Simulation summary

| Compound | Symmetry | Method | Result |
|---|---|---|---|
| tungsten ruthenium iridium oxide (W₂RuIrO₈) | Cmm2 | AM05 | cell volume (24 atoms) 260.9 Å³ |
| SnSi₄C₃Ge₂ | R3m | PBE | unit cell volume (hexagonal axes) 471.8 Å³; number of atoms in the cell 30; volume per atom 15.73 Å³ |
| BaCaZr2O6 | Imm2 | rigid-ion Morse (force field) | unit cell volume 280.7 Å³; number of formula units Z 2; volume per atom 14.04 Å³ |
| Co-Pt compound Co₄Pt | I4/m | r2SCAN | volume of the unit cell (Z = 2) 118.7 Å³ |
| La-Cu-Al compound LaCuAl₃ | I4mm | BLYP | conventional cell volume (Z = 2) 209.0 Å³ |
| Ga₄N₃P | Cm | MACE-MPA-0 (machine-learned potential) | conventional cell volume 220.9 Å³; number of atoms in the cell 16; volume per atom 13.80 Å³ |
| cesium rubidium strontium bromide (Cs₂Rb₃SrBr₆) | C2/m | r2SCAN+rVV10 | unit cell volume (24 atoms) 1033 Å³; volume per atom 43.03 Å³ |
| La-Ag-Zn-Au compound La₁₀Ag₈ZnAu | I4/mmm | r2SCAN | cell volume (Z = 2) 1103 Å³ |
| Mg-Ni-Ag compound Mg₂NiAg | P4/mmm | SevenNet-0 (machine-learned potential) | conventional cell volume (4 atoms) 65.67 Å³ |
| orthorhombic perovskite OsNaO₃ | - | r2SCAN | cell volume (Z = 4) 216.0 Å³; volume per atom 10.80 Å³ |
| Rb2CuVSe4 | Fddd | r2SCAN+rVV10 | volume of the unit cell (64 atoms) 1836 Å³; volume per atom 28.68 Å³ |
| Hf-Fe-Ni compound Hf₄FeNi | P4/mmm | r2SCAN | unit cell volume 105.4 Å³; number of atoms in the cell 6 |
| tungsten vanadium nitride (W₂VN₃) | Pmn2₁ | PET-OMat-S (machine-learned potential) | unit-cell volume 117.8 Å³; number of formula units Z 2 |
| Zn₅Mg₂S₅Se₂ | Cm | PBEsol | volume of the conventional unit cell (28 atoms) 588.6 Å³; volume per atom 21.02 Å³ |
| Sc4GeTe4 | C2/m | r2SCAN | unit cell volume 486.2 Å³; number of atoms in the cell 18 |
| MgCd2ZnSe4 | P3m1 | r2SCAN | cell volume V 213.3 Å³; number of atoms in the cell 8; volume per atom 26.66 Å³ |
| Li-Pt-In compound Li₂PtIn | F-43m | PBE | cell volume V 260.9 Å³; number of atoms in the cell 16 |
| Cs2Al2SO3 | R-3m | PBE | unit cell volume (hexagonal axes) 507.0 Å³; number of atoms in the cell 24 |
| Mn-Pd-Pt compound MnPd₃Pt₁₂ | P4/mmm | r2SCAN | unit-cell volume 241.9 Å³; number of atoms in the cell 16 |
| Y-Sc-Hf-Ir compound YSc₂Hf₃Ir₆ | Immm | PBEsol | unit-cell volume (Z = 2) 410.9 Å³ |
| Au₂SrBaS₂Br₂ | P4mm | PBEsol | volume of the conventional unit cell 214.7 Å³; number of formula units Z 1; volume per atom 26.84 Å³ |
| Al₄N₃P | P3m1 | PET-OMat-S (machine-learned potential) | volume of the conventional unit cell (Z = 1) 101.0 Å³ |
| Hg₃BiSeS₃Br | Pm | r2SCAN+rVV10 | volume of the unit cell (18 atoms) 496.8 Å³ |
| CuNi₇GeSi₃ | Pm | r2SCAN | cell volume (Z = 1) 132.0 Å³ |